Compound	Space group	Method	Volume of the conventional unit cell (hexagonal axes) [Å³]	Number of formula units Z
Cd2TeSe	R3m	rev-vdW-DF2	384.5	3